Calculated properties

At the DFT (PBEsol) level, B2 LaMg (space group Pm-3m) shows a conventional cell volume of 59.73 Å³ and a number of atoms in the cell of 2.

At the r2SCAN+rVV10 level, ThGeS4 (space group I4_1/amd, no. 141) shows a conventional cell volume (Z = 4) of 614.9 Å³.

At the rev-vdW-DF2 level, LiOH (space group P4/nmm, no. 129) shows a volume of the unit cell (6 atoms) of 54.06 Å³ and a volume per atom of 9.010 Å³.

According to HSE06 hybrid DFT, BaCo2Sb2 (space group I4/mmm, no. 139) (remark: doubtful: it relaxed to a cell whose proportions differ from the given one's by over 8%) has a unit cell volume (Z = 2) of 246.2 Å³.

At the r2SCAN meta-GGA level, MnFeCo4Ni4 (space group Pmm2, no. 25) (remark: doubtful) shows a volume of the unit cell of 111.2 Å³, a number of atoms in the cell of 10 and a volume per atom of 11.12 Å³.

At the PBE+D3 level, iseite (Mn2Mo3O8) (remark: D3 may have made this false) shows a volume of the unit cell of 294.3 Å³ and a number of atoms in the cell of 26.

At the DFT (PBEsol) level, ZrO2 (space group Pbcn, no. 60) shows a cell volume of 146.8 Å³, a number of atoms in the cell of 12 and a volume per atom of 12.24 Å³.

At the SevenNet-l3i5 (machine-learned potential) level, YAlGa (space group Cmcm, no. 63) shows a cell volume (12 atoms) of 251.1 Å³ and a volume per atom of 20.93 Å³.

At the r2SCAN meta-GGA level, Li3AgLu4Se8 (space group P-3m1, no. 164) shows a unit cell volume (16 atoms) of 362.4 Å³.

At the DFT (PBEsol) level, β-cristobalite SiO2 (space group Fd-3m, no. 227) shows a unit-cell volume (Z = 8) of 411.2 Å³.

At the r2SCAN meta-GGA level, Y3Ni2Ge3Si (space group Cm, no. 8) shows a unit cell volume of 333.2 Å³ and a number of formula units Z of 2.

According to HSE06 hybrid DFT, SbB3O6 (space group P2_13, no. 198) has a unit cell volume (40 atoms) of 1602 Å³ and a volume per atom of 40.05 Å³.